DFT results

| Crystal | Symmetry | Case | Theory | Result | observed |
|---|---|---|---|---|---|
| SnO | No. 31 | 2D sheet, 2 layers | rev-vdW-DF2 | cleaving energy 0.31 J m⁻² | - |
| MnPtBe₂ | No. 216 | - | r2SCAN | atomic volume 11.8 Å³/atom | - |
| LuOAt | No. 129 | - | HSE06+D3 | computed energy band gap 3.35 eV | - |
| Mn6FeOsGe | Pmn21 | - | r2SCAN | largest local moment 3.56 μB; abs(P(EF)) 0.0 % | - |
| SnAs₂S | No. 31 | - | r2SCAN+rVV10 | atomic volume 24.0 Å³/atom | - |
| CaGeN₂ | No. 166 | - | AM05 | me* 0.29 m_e | - |
| Fe₅As₄ | No. 99 | - | r2SCAN | largest local moment 2.53 μB; μ_0M_s 0.00 T; abs(P(EF)) 0.0 %; E(lowest non-FM order) − E(FM) -13 meV per magnetic atom | - |
| LiMgGa | No. 62 | no spin | r2SCAN | atomic volume 17.6 Å³/atom | - |
| Zr₃Pt₂ | No. 136 | - | r2SCAN | atomic volume 19.8 Å³/atom | - |
| Na₂ZrO₃ | No. 15 | - | r2SCAN+rVV10, averaged at 300 K | average hole effective mass 4.38 m_e | - |
| antiperovskite Ni₃InN | - | - | rev-vdW-DF2 | atomic volume 11.6 Å³/atom | - |
| defect chalcopyrite ZnAl₂Se₄ | - | - | LDA | K0 47 GPa | bulk modulus = 43.7 GPa (defect chalcopyrite, second-order Birch-Murnaghan fit, high-pressure X-ray diffraction) |
| La₂MoO₆ | No. 121 | - | r2SCAN | clamped-ion dielectric permittivity ε(∞) 3.89 | - |
| Li2EuPb | Fm-3m | - | r2SCAN+rVV10 | theoretical density 7.00 g/cm^3; energy relative to competing phases -32 meV atom⁻¹; atomisation energy per atom 2.69 eV per atom; DOS(EF) 0.14 per eV per atom | - |
| Co₃SnN | No. 221 | - | r2SCAN | magnetic moment per atom 0.72 μ_B/atom | - |
| ThBe2H2 | P-3m1 | - | r2SCAN | heat of formation -0.33 eV per atom | - |